Simulation summary

optB88-vdW gives InGaSe2Te (space group Cm) (remark: doubtful: it includes the strain energy of another functional's geometry) a formation energy per atom of -0.40 eV/atom.
r2SCAN+rVV10 gives CsLiZrSe3 (space group P21/m) a calculated band gap of 1.36 eV.
r2SCAN gives ZnSnAsP (space group I212121) a clamped-ion permittivity ε∞ computed with the r2SCAN functional of 11.81.
r2SCAN predicts that BaMg4Al (space group Pmma) has a plasma frequency of 2.87 eV, a Fermi-surface rms average of vF of 4.83 ×10⁵ m/s, a ρ·λ of 31.9 ×10⁻¹⁶ Ω m², a minimum unscreened plasma frequency of 2.19 eV, a Drude plasma energy (maximum over directions) of 3.24 eV and a ρλ product along the best axis of 26.7 ×10⁻¹⁶ Ω m².
HSE06 + spin-orbit coupling gives electrons in Sr3GeS4 (space group Pmn21) a peak τ-scaled power factor σS²/τ at 600 K under the constraint abs(S) ≥ 100 μV K⁻¹ of 21 ×10¹⁰ W/(m K² s).
AM05 gives beta-WP2 (+6.75% shear strain between [010] and [100]) a density of states N(E) averaged over approximately EF ± 0.2 eV of 0.179 states/eV per atom.
r2SCAN gives Ba3Co4Sn16 (space group I4/mmm) a magnetization of 0.021 T and a spin polarization at the Fermi level of 9 %.
r2SCAN gives AgAu5Zn8 (space group I-4) a CIELAB lightness of 89, an a* (CIELAB colour) of 0.00, a b* of -1 and a colour coordinate C* (CIELAB) of 1.
r2SCAN gives Li2AgSn (space group Fm-3m) a closest Li–Ag contact distance of 2.81 Å and a closest Li–Sn contact distance of 2.81 Å.
r2SCAN + spin-orbit coupling gives electrons in SrCa5Se6 (space group C2/m) a maximum power factor per unit relaxation time (PF/τ) at 300 K of 11 ×10¹⁰ W/(m K² s), a maximum power factor per unit relaxation time (PF/τ) at 600 K of 29 ×10¹⁰ W/(m K² s) and a maximum power factor per unit relaxation time (PF/τ) at 900 K of 49 ×10¹⁰ W/(m K² s).
r2SCAN with HSE06 band edges gives Li vacancy in Li3HoSb2 (space group P-3m1) (site 1a at 0 0 0) (remark: Its formation energy is below zero at every Fermi level, so either the crystal takes up this defect in bulk, or a competing phase that would limit it isn't listed; 4f levels left out) an acceptor level (−/0) above Ev of 0.01 eV and an acceptor level (−/0) below Ec of 0.13 eV.
HSE06 gives CaNiF4 (space group C2/c) a max. abs. magnetic moment per Ni atom (within atomic spheres) of 1.73 Bohr magnetons.
r2SCAN+rVV10 predicts that BaPd(010)/NbRuSb(110), fit 2 has a minimum distance across the interface d_min of 2.72 Å and an interface dipole Δ of -2.04 eV.
PET-OMat-S+D3(BJ) (machine-learned potential) predicts that Mg2HgZn2Se5 (space group R3m) (+3% uniaxial strain along [11-20], other dimensions held) (remark: without LO-TO splitting) has a highest Γ-point phonon frequency of 316 1/cm.
HSE06 gives Li3AgBr4 (space group Pmn21) a calculated band gap of 4.69 eV.
r2SCAN predicts that La4B6O15 (space group C2/c) has an a-axis electron effective mass of 3.6 mₑ and a me* along b of 3.6 mₑ.
PBEsol gives Ta5Pd2 (space group I4/mmm) (+3.6% uniaxial strain along [100]) (remark: doubtful) an elastic strain energy of 9.217 meV/atom.
r2SCAN+rVV10 gives LaNI (space group C2/m) a mean atomic volume of 26.5 A^3/atom.
HSE06 + spin-orbit coupling gives Ge3Te2Se (space group P3m1) a carrier concentration n = p in the undoped material at 300 K of 2.3e+14 cm⁻³, a carrier concentration n = p in the undoped material at 600 K of 1.7e+17 cm⁻³ and a carrier concentration n = p in the undoped material at 900 K of 2.2e+18 cm⁻³.
r2SCAN predicts that CuIr5S8 (space group F-43m) has a net spin moment with SOC of 1.77 μB per formula unit.
r2SCAN+rVV10 predicts that Sr3SnS4 (space group Cmmm) has an elastic shear modulus of 33 GPa and an elastic modulus (E) of 83 GPa.
HSE06 predicts that PrPaC2 (space group R-3m) (remark: 4f moments left out) has a magnetization M of 0.00 μB per atom.
PBE0 predicts that Cu2ZnSiO4 (space group C2/m) has a bulk modulus K of 164 GPa.
r2SCAN + spin-orbit coupling predicts that holes in YTaO4 (space group P21/c) has a Seebeck coefficient S at T = 900 K and doping concentration 1e+18 cm⁻³ of 775 μV/K, a Seebeck coefficient S at T = 900 K and doping concentration 1e+19 cm⁻³ of 577 μV/K, a Seebeck coefficient S at T = 900 K and doping concentration 1e+20 cm⁻³ of 379 μV/K and a Seebeck coefficient S at T = 900 K and doping concentration 1e+21 cm⁻³ of 185 μV/K.
r2SCAN gives Ba3Zn2In2Sn4 (space group P-3m1) a closest Zn–Sn contact distance of 2.76 Å, a closest In–Sn contact distance of 2.89 Å and a closest Ba–Sn contact distance of 3.52 Å.
r2SCAN gives V4CAs2N (space group P-3m1) a principal component of the electric field gradient at the carbon site of 0.29 ×10²¹ V/m², an electric field gradient asymmetry η at the carbon nucleus of 0.00, a principal component of the electric field gradient at the arsenic site of -11.3 ×10²¹ V/m², an electric field gradient asymmetry η at the arsenic nucleus of 0.00, a magnitude of the As quadrupole coupling constant of 85.3 MHz and a max. NQR freq. (As) of 42.7 MHz.
r2SCAN gives Zr2CuAs4 (space group P-4m2) a free-carrier plasma energy without interband screening of 4.72 eV, an unscreened plasma energy (minimum over polarisation directions) of 1.75 eV, a lowest-energy plasmon of 18.33 eV, a −Re(ε)/Im(ε) at a wavelength of 633 nm of 0.01, an αs (opaque sample) of 43 % and a VLT (10 nm film) of 22 %.
r2SCAN gives Cu2ScO4 (space group C2/c) an electron effective mass mn* (density of states) of 2.0 mₑ, a NC (300 K) of 7.2e+19 cm⁻³, a separation between the lowest conduction band and the next one of the same spin of 0.19 eV, a hole effective mass of 15 mₑ, a hole density-of-states effective mass of 20 mₑ and a 300 K effective density of valence-band states NV of 2.3e+21 cm⁻³.
r2SCAN shifted to the HSE06 gap gives BeP2 (space group C2/c) a n(0) of 2.94, a high-frequency dielectric constant of 8.67, an index of refraction at 589 nm of 3.22, a static electronic birefringence of 0.031, a birefringence at 589 nm of 0.043 and a direct optical absorption onset E_onset at 1 μm⁻¹ of 2.19 eV.
r2SCAN + spin-orbit coupling predicts that electrons in Ag2HgGeSeS3 (space group Cm) (remark: The undoped crystal's own electrons and holes change the coefficient by 10 μV/K or more up to 10¹⁸ per cm³ at 600 K and up to 10¹⁹ at 900 K, and the second set's often at heavier doping and lower temperature too. Those values hang on the gap, and on giving electrons and holes the same relaxation time. r2SCAN usually makes a gap too narrow. HSE06 gives these bands a gap of 1.04 eV) has a Seebeck coefficient S at T = 600 K and doping concentration 1e+18 cm⁻³ of -271 μV/K, a Seebeck coefficient S at T = 600 K and doping concentration 1e+19 cm⁻³ of -140 μV/K and a Seebeck coefficient S at T = 600 K and doping concentration 1e+20 cm⁻³ of -51 μV/K.
r2SCAN+rVV10 with HSE06 band edges gives a NiSi2(110) contact to BaNb2O6(010) (remark: this method failed a lab check: a barrier's change between two metals on one substrate) a Schottky barrier to the conduction band of 0.239 eV and a Schottky barrier to the valence band of 4.10 eV.
r2SCAN gives Zr5SbAs2 (space group I4/mcm) a plasma frequency of 2.09 eV, a Fermi-surface rms average of vF of 2.92 ×10⁵ m/s, a ρ·λ of 35.7 ×10⁻¹⁶ Ω m², a minimum unscreened plasma frequency of 1.88 eV, a Drude plasma energy (maximum over directions) of 2.45 eV and a ρλ product along the best axis of 26.6 ×10⁻¹⁶ Ω m².